Simulation summary

[r²SCAN+rVV10] cubic LaSb (100) on an orthorhombic GeF2 (011) substrate: shortest film–substrate distance = 2.40 Å, interface dipole = -0.81 eV
[r²SCAN+rVV10] P21/m ZrTe3(10-1) on Pnma NaMgF3(010): shortest film–substrate distance = 2.91 Å, interface dipole = -0.148 eV
[r²SCAN+rVV10] P63mc MoN(10-10) on P4/nmm SrTiN2(001): shortest film–substrate distance = 2.05 Å, interface dipole = 3.58 eV
[r²SCAN+rVV10] hexagonal TaSi2 (10-10) on an orthorhombic YF3 (111) substrate: shortest film–substrate distance = 2.10 Å, interface dipole = 0.227 eV
[r²SCAN+rVV10] cubic CdS (100) on a cubic InAs (100) substrate, lattice match 4: shortest cross-interface distance d_min = 2.59 Å
[r²SCAN+rVV10] cubic FeNi3 (110) on a cubic BeSe (110) substrate: shortest film–substrate distance = 2.28 Å, interface dipole = -0.56 eV
[r²SCAN+rVV10] Cmcm ZrSi2(010) on Fm-3m Rb2PbCl6(100): shortest film–substrate distance = 2.42 Å
[r²SCAN+rVV10] tetragonal Ta2Ni (101) on a trigonal SrMg2N2 (0001) substrate: shortest film–substrate distance = 1.92 Å, interface dipole = 2.58 eV
[r²SCAN+rVV10] hexagonal YSi2 (10-11) on a tetragonal WO3 (001) substrate: shortest film–substrate distance = 1.66 Å, interface dipole = -1.85 eV
[r²SCAN+rVV10] cubic Ni3Ge (100) on a cubic GaP (100) substrate: shortest film–substrate distance = 2.14 Å, interface dipole = -0.97 eV
[r²SCAN+rVV10] cubic Ni3Si (100) on a trigonal CaMg2N2 (10-11) substrate: shortest film–substrate distance = 1.86 Å, interface dipole = 2.81 eV
[r²SCAN+rVV10] hexagonal TaB2 (10-11) on a rhombohedral GeSb2Te4 (0001) substrate: shortest film–substrate distance = 2.40 Å, interface dipole = 0.112 eV
[r²SCAN+rVV10] R32 Ni3S2(10-11) on Fd-3m ZnGa2O4(100): shortest film–substrate distance = 1.92 Å, interface dipole = -0.41 eV
[r²SCAN+rVV10] trigonal SiO2 (01-11) on a cubic ZnAl2S4 (100) substrate: shortest film–substrate distance = 1.70 Å
[r²SCAN+rVV10] Im-3m Mo(110) on Ima2 Ca2Al2O5(010): shortest film–substrate distance = 2.02 Å, interface dipole = 1.17 eV
[r²SCAN+rVV10] tetragonal CrO2 (100) on a cubic BaS (100) substrate: shortest film–substrate distance = 2.56 Å, interface dipole = 1.85 eV
[r²SCAN+rVV10] cubic Ag (110) on an orthorhombic CaZrO3 (010) substrate, lattice match 4: shortest film–substrate distance = 2.27 Å, interface dipole = 0.810 eV
[r²SCAN+rVV10] hexagonal Ta5N6 (0001) on a rhombohedral Te4O9 (0001) substrate: shortest film–substrate distance = 2.08 Å, interface dipole = -0.308 eV
[r²SCAN+rVV10] hexagonal Ru (10-11) on a tetragonal ZnSnSb2 (101) substrate: shortest film–substrate distance = 2.58 Å, interface dipole = 0.48 eV
[r²SCAN+rVV10] cubic NdB6 (111) on an orthorhombic Ag2SeO4 (001) substrate: shortest film–substrate distance = 2.41 Å, interface dipole = -1.34 eV
[r²SCAN+rVV10] rhombohedral PdCoO2 (01-12) on a monoclinic Y2GeO5 (10-1) substrate: shortest film–substrate distance = 1.92 Å, interface dipole = 0.23 eV
[r²SCAN+rVV10] Pm-3m TmIn3(100) on R-3c ScBO3(10-14): shortest film–substrate distance = 2.21 Å, interface dipole = 0.21 eV
[r²SCAN+rVV10] hexagonal Mg (0001) on a tetragonal CaCrO4 (100) substrate: shortest film–substrate distance = 1.89 Å, interface dipole = -1.32 eV
[r²SCAN+rVV10] monoclinic Pt6Si5 (001) on an InSe (0001) [P-6m2] substrate: shortest film–substrate distance = 2.53 Å, interface dipole = 0.72 eV
[r²SCAN+rVV10] P42/mnm Ti2N(110) on P-3m1 Er2O2Se(01-11): shortest film–substrate distance = 2.02 Å, interface dipole = 0.77 eV
[r²SCAN+rVV10] cubic NbN (100) on a rhombohedral InGaZnO4 (11-20) substrate: shortest film–substrate distance = 2.03 Å, interface dipole = -0.91 eV
[r²SCAN+rVV10] rhombohedral Al2O3 (0001) on a cubic SiC2N4 (111) substrate: shortest film–substrate distance = 1.63 Å
[r²SCAN+rVV10] Fd-3m MgAl2O4(100) on Fd-3m ZnCr2O4(100): shortest film–substrate distance = 1.90 Å
[r²SCAN+rVV10] cubic CoS2 (100) on a cubic CoAl2O4 (100) substrate: shortest film–substrate distance = 1.90 Å, interface dipole = -0.58 eV
[r²SCAN+rVV10] cubic NbN (100) on a cubic GaAs (110) substrate: shortest film–substrate distance = 2.65 Å, interface dipole = -1.83 eV
[r²SCAN+rVV10] P4/nmm ZrSiSe(001) on Fd-3m ZnGa2O4(100): shortest film–substrate distance = 2.17 Å, interface dipole = -0.03 eV
[r²SCAN+rVV10] P4/mbm V3B2(201) on P-4m2 InGaP2(112) [zincblende (110)]: shortest film–substrate distance = 1.96 Å, interface dipole = 0.21 eV